* strontium silicide (SrSi23) (space group Pm-3n, #223): r²SCAN (remark: metallic, and in good metals electrons carry most of the heat) Pugh's ratio B/G 1.53, longitudinal wave speed cL 8.23 km s⁻¹, transverse elastic wave velocity vt 4.86 km s⁻¹, average sound velocity 5.38 km s⁻¹, T_Debye 571 K, κ_min 1.3 W m⁻¹ K⁻¹
* Rb4GeO4 (space group P21/c, #14): r²SCAN Pugh's ratio B/G 2.69, longitudinal wave speed cL 3.24 km s⁻¹, transverse elastic wave velocity vt 1.62 km s⁻¹, average sound velocity 1.82 km s⁻¹, T_Debye 197 K, κ_min 0.48 W m⁻¹ K⁻¹
* Hf(SO4)2 (space group Pnma, #62): r²SCAN Pugh's ratio B/G 1.93, longitudinal wave speed cL 5.54 km s⁻¹, transverse elastic wave velocity vt 3.07 km s⁻¹, average sound velocity 3.42 km s⁻¹, T_Debye 449 K, κ_min 1.3 W m⁻¹ K⁻¹
* Ti-Nb-Cr compound TiNbCr (space group Imma, #74): r²SCAN (remark: metallic, and in good metals electrons carry most of the heat) Pugh's ratio B/G 2.67, longitudinal wave speed cL 5.22 km s⁻¹, transverse elastic wave velocity vt 2.61 km s⁻¹, average sound velocity 2.93 km s⁻¹, T_Debye 343 K, κ_min 0.90 W m⁻¹ K⁻¹